DFT results

r2SCAN+rVV10 gives tetragonal Tl2LiSbS4 (I-4) an occupation n_3p per S atom of 4.7 and a barycentre of the filled part of the S 3p band referenced to the valence band edge Ev of -2.12 eV.
r2SCAN+rVV10 gives trigonal Cd2SrAs2 (P-3m1) an occupation n_4d per Cd atom of 10, a barycentre of the filled part of the Cd 4d band referenced to the valence band edge Ev of -8.89 eV, an occupation n_4s per As atom of 1.8, a barycentre of the filled part of the As 4s band referenced to the valence band edge Ev of -10.64 eV, an occupation n_4p per As atom of 4.8 and a barycentre of the filled part of the As 4p band referenced to the valence band edge Ev of -2.32 eV.
r2SCAN predicts that RhPd3Sn4 (Pm) has an occupation n_5p per Sn atom of 2.5 and an occupied Sn 5p band center relative to the Fermi level of -3.38 eV.
r2SCAN+rVV10 predicts that tetragonal CuLaCl4 (I41/amd) has an occupation n_5d per La atom of 1.5, an occupation n_4f per La atom of 0.2, a barycentre of the filled part of the La 4f band referenced to the valence band edge Ev of -3.02 eV, an occupation n_3d per Cu atom of 9.8, a barycentre of the filled part of the Cu 3d band referenced to the valence band edge Ev of -0.56 eV and an occupation n_3p per Cl atom of 5.5.
r2SCAN gives triclinic Nb3Ba7O15 (P1) an occupation n_5p per Ba atom of 5.9, a barycentre of the filled part of the Ba 5p band referenced to the valence band edge Ev of -10.73 eV, an occupation n_4d per Nb atom of 2.6, a barycentre of the filled part of the Nb 4d band referenced to the valence band edge Ev of -3.12 eV, an occupation n_2p per O atom of 5.1 and a barycentre of the filled part of the O 2p band referenced to the valence band edge Ev of -1.75 eV.
r2SCAN predicts that tetragonal Ga2Zn2La (I4/mmm) has an occupation n_4s per Ga atom of 1.3, an occupied Ga 4s band center relative to the Fermi level of -6.69 eV, an occupation n_4p per Ga atom of 2.8 and an occupied Ga 4p band center relative to the Fermi level of -2.65 eV.
r2SCAN+rVV10 predicts that tetragonal BiCa2Ba2SbO (I4mm) has an occupation n_5s per Sb atom of 1.8, a barycentre of the filled part of the Sb 5s band referenced to the valence band edge Ev of -8.19 eV, an occupation n_5p per Sb atom of 4.9, a barycentre of the filled part of the Sb 5p band referenced to the valence band edge Ev of -1.32 eV, an occupation n_2p per O atom of 5.4 and a barycentre of the filled part of the O 2p band referenced to the valence band edge Ev of -3.26 eV.
r2SCAN+rVV10 gives monoclinic C12H19NO2 (Cc) an occupation n_2p per C atom of 2.9, a barycentre of the filled part of the C 2p band referenced to the valence band edge Ev of -4.48 eV, an occupation n_1s per H atom of 0.7, a barycentre of the filled part of the H 1s band referenced to the valence band edge Ev of -4.78 eV, an occupation n_2p per O atom of 4.8 and a barycentre of the filled part of the O 2p band referenced to the valence band edge Ev of -2.97 eV.
r2SCAN predicts that rhombohedral AlLa9Ge3S21 (R3) has an occupation n_5d per La atom of 1.7, an occupation n_4f per La atom of 0.2, a barycentre of the filled part of the La 4f band referenced to the valence band edge Ev of -1.32 eV, an occupation n_3p per Al atom of 1.7, an occupation n_4s per Ge atom of 1.2 and a barycentre of the filled part of the Ge 4s band referenced to the valence band edge Ev of -9.89 eV.
r2SCAN+rVV10 gives ThPo2Cl2 (C2/m) an occupation n_6d per Th atom of 2.2, an occupation n_5f per Th atom of 0.6, an occupied Th 5f band center relative to the Fermi level of -2.70 eV, an occupation n_6p per Po atom of 4.1, an occupied Po 6p band center relative to the Fermi level of -2.32 eV and an occupation n_3p per Cl atom of 5.3.
r2SCAN gives BaIrO2 (Cmcm) an occupation n_5p per Ba atom of 5.9, an occupied Ba 5p band center relative to the Fermi level of -12.99 eV, an occupation n_5d per Ir atom of 7.4, an occupied Ir 5d band center relative to the Fermi level of -2.89 eV, an occupation n_2p per O atom of 5.0 and an occupied O 2p band center relative to the Fermi level of -4.71 eV.
r2SCAN+rVV10 predicts that triclinic C8H20AgBiI5N (P-1) has an occupation n_5p per I atom of 5.4 and a barycentre of the filled part of the I 5p band referenced to the valence band edge Ev of -1.25 eV.
r2SCAN gives tetragonal InPd4MgSc2 (P4/mmm) an occupation n_3d per Sc atom of 1.7, an occupied Sc 3d band center relative to the Fermi level of -2.55 eV, an occupation n_4d per Pd atom of 9.4, an occupied Pd 4d band center relative to the Fermi level of -3.41 eV, an occupation n_5s per In atom of 1.2 and an occupied In 5s band center relative to the Fermi level of -6.23 eV.
r2SCAN gives Ca2SnIrO6 (P21/c) an occupation n_2p per O atom of 5.1 and a barycentre of the filled part of the O 2p band referenced to the valence band edge Ev of -3.78 eV.
r2SCAN+U predicts that Mg14FeCrO16 (Pmmm) has an occupation n_3d per Fe atom of 6.2, a barycentre of the filled part of the Fe 3d band referenced to the valence band edge Ev of -4.98 eV, an occupation n_3d per Cr atom of 4.5, a barycentre of the filled part of the Cr 3d band referenced to the valence band edge Ev of -2.69 eV, an occupation n_2p per O atom of 5.5 and a barycentre of the filled part of the O 2p band referenced to the valence band edge Ev of -5.68 eV.
r2SCAN predicts that rhombohedral LuKO2 (R-3m) has an occupation n_2p per O atom of 5.0 and a barycentre of the filled part of the O 2p band referenced to the valence band edge Ev of -1.71 eV.
r2SCAN predicts that tetragonal Ga2AgRh4Fe (P4/mmm) has an occupation n_4s per Ga atom of 1.2, an occupied Ga 4s band center relative to the Fermi level of -7.13 eV, an occupation n_4p per Ga atom of 2.2 and an occupied Ga 4p band center relative to the Fermi level of -3.78 eV.
r2SCAN predicts that tetragonal InRh3Sc2 (P4/mmm) has an occupation n_3d per Sc atom of 1.7, an occupied Sc 3d band center relative to the Fermi level of -2.64 eV, an occupation n_4d per Rh atom of 8.5, an occupied Rh 4d band center relative to the Fermi level of -2.74 eV, an occupation n_5s per In atom of 1.0 and an occupied In 5s band center relative to the Fermi level of -6.82 eV.
r2SCAN predicts that monoclinic Pt2Rh3Ti4 (C2/m) has an occupation n_3d per Ti atom of 2.8, an occupied Ti 3d band center relative to the Fermi level of -2.52 eV, an occupation n_4d per Rh atom of 8.3, an occupied Rh 4d band center relative to the Fermi level of -2.94 eV, an occupation n_5d per Pt atom of 8.9 and an occupied Pt 5d band center relative to the Fermi level of -4.28 eV.
r2SCAN gives rhombohedral Zr3La5N8 (R-3m) an occupation n_5d per La atom of 1.6, an occupied La 5d band center relative to the Fermi level of -2.89 eV, an occupation n_4f per La atom of 0.2, an occupied La 4f band center relative to the Fermi level of -2.41 eV, an occupation n_4d per Zr atom of 2.1 and an occupied Zr 4d band center relative to the Fermi level of -3.37 eV.
r2SCAN predicts that orthorhombic Cu3Sr2Ge (Fmmm) has an occupation n_3d per Cu atom of 9.8, an occupied Cu 3d band center relative to the Fermi level of -2.82 eV, an occupation n_4s per Ge atom of 1.7, an occupied Ge 4s band center relative to the Fermi level of -8.18 eV, an occupation n_4p per Ge atom of 3.9 and an occupied Ge 4p band center relative to the Fermi level of -1.97 eV.
r2SCAN predicts that trigonal RhRuV (P3m1) has an occupation n_3d per V atom of 3.8, an occupied V 3d band center relative to the Fermi level of -2.42 eV, an occupation n_4d per Ru atom of 7.3, an occupied Ru 4d band center relative to the Fermi level of -2.97 eV, an occupation n_4d per Rh atom of 8.2 and an occupied Rh 4d band center relative to the Fermi level of -3.34 eV.
r2SCAN gives Ca2YPt7P3 (I-4m2) an occupation n_4d per Y atom of 2.2, an occupied Y 4d band center relative to the Fermi level of -3.77 eV, an occupation n_5d per Pt atom of 8.9, an occupied Pt 5d band center relative to the Fermi level of -3.81 eV, an occupation n_3p per P atom of 3.8 and an occupied P 3p band center relative to the Fermi level of -4.94 eV.
r2SCAN gives cubic IrTl2NaF6 (Fm-3m) an occupation n_2p per F atom of 5.6 and a barycentre of the filled part of the F 2p band referenced to the valence band edge Ev of -4.94 eV.